NdEr3S6 (P21/m), Er vacancy, site 2e at 0.44 0.25 0.33, in the growth that favours it most
functional: r2SCAN with HSE06 band edges
remark: further charges may be stable
formation energy in the +3 charge state with the Fermi level at the valence band maximum: 1.86 eV
formation energy in the +2 charge state with the Fermi level at the valence band maximum: 1.72 eV
formation energy in the +1 charge state with the Fermi level at the valence band maximum: 1.70 eV
formation energy in the -1 charge state with the Fermi level at the valence band maximum: 3.15 eV
formation energy in the -3 charge state with the Fermi level at the valence band maximum: 5.20 eV

Sc3Au2In (P4/mmm)
functional: GGA-PBEsol
remark: without LO-TO splitting
highest phonon wavenumber at q = 0 (without LO–TO splitting): 236 cm⁻¹

Ba2MnB2O6 (C2/m), ferromagnetic (010) sheets with alternating magnetization
functional: MS1
largest local spin magnetic moment μ_spin: 4.572 μB
total energy relative to the ferromagnetically initialized calculation: -8.38 meV per Mn atom

TaNbIn (I4mm)
functional: r²SCAN
DOS at EF with SOC: 0.67 per eV per atom